Calculated properties

[r²SCAN+rVV10] a-In2ZnO4 (remark: a learned potential made the glass): vibrational entropy at 300 K = 2.77 k_B per atom, zero-point energy = 58.6 meV/atom
[DFT-r2SCAN] copper-zirconium-aluminum-cobalt-hafnium amorphous alloy (44 at.% Cu, 44 at.% Zr, 8 at.% Al, 2 at.% Co and 2 at.% Hf) (remark: a learned potential made the glass): vibrational entropy at 300 K = 4.29 k_B per atom, zero-point energy = 28.9 meV/atom
[PBEsol+DMFT] NiVGe in I4/mmm: electronic heat capacity coefficient γ = 8.733 mJ/(mol K²)
[DFT-r2SCAN] Ba3AgGa in C2/m: energy above hull = 46 meV/atom, cohesive energy = 2.63 eV/atom, states at Fermi level = 0.79 per eV per atom, unenhanced Sommerfeld coefficient = 9.35 mJ/(mol K²), density = 4.48 g/cm³
[DFT-r2SCAN] YMgZn4 in F-43m: energy above hull = 64 meV/atom, cohesive energy = 2.22 eV/atom, states at Fermi level = 0.32 per eV per atom, unenhanced Sommerfeld coefficient = 4.44 mJ/(mol K²), density = 5.90 g/cm³
[DFT-r2SCAN] La3Rh7Au2 in R-3m: energy above hull = 0.0 meV/atom, cohesive energy = 5.34 eV/atom, states at Fermi level = 0.61 per eV per atom, unenhanced Sommerfeld coefficient = 17.4 mJ/(mol K²), density = 11.34 g/cm³, formation energy with spin-orbit coupling = -0.616 eV/atom
[DFT-r2SCAN] BaCa3Al8 in R3m: energy above hull = 45 meV/atom, cohesive energy = 3.39 eV/atom, states at Fermi level = 0.48 per eV per atom, unenhanced Sommerfeld coefficient = 13.6 mJ/(mol K²), density = 2.93 g/cm³
[DFT-r2SCAN] Ba2Cu2GaF12 in P-1: vibrational entropy (50 K) = 39 J/(mol K), vibrational entropy (100 K) = 129 J/(mol K), vibrational entropy (200 K) = 306 J/(mol K), vibrational entropy (298 K) = 442 J/(mol K), vibrational entropy (600 K) = 716 J/(mol K), vibrational entropy (1000 K) = 926 J/(mol K)
[r²SCAN+rVV10] La2PtBr2 in R-3m: energy above hull = 36 meV/atom, cohesive energy = 5.24 eV/atom, states at Fermi level = 0.22 per eV per atom, unenhanced Sommerfeld coefficient = 2.55 mJ/(mol K²), density = 6.65 g/cm³, formation energy with spin-orbit coupling = -1.719 eV/atom
[DFT-r2SCAN] tetragonal copper manganese arsenide (MnCuAs) in P4/nmm: vibrational entropy (50 K) = 12.3 J/(mol K), vibrational entropy (100 K) = 40.2 J/(mol K), vibrational entropy (200 K) = 82.8 J/(mol K), vibrational entropy (298 K) = 111.0 J/(mol K), vibrational entropy (600 K) = 162.0 J/(mol K), vibrational entropy (1000 K) = 200.1 J/(mol K)
[DFT-r2SCAN] La2Y9Sc in P4/mmm: energy above hull = 50 meV/atom, cohesive energy = 4.03 eV/atom, states at Fermi level = 0.85 per eV per atom, unenhanced Sommerfeld coefficient = 24.1 mJ/(mol K²), density = 4.62 g/cm³
[r²SCAN, quasi-harmonic to first order, at constant pressure, with the electrons' part, if any] Cu2Ag6Zn3Si2 in I-43m: heat capacity at constant pressure at 300 K by r2SCAN = 326 J/(mol K)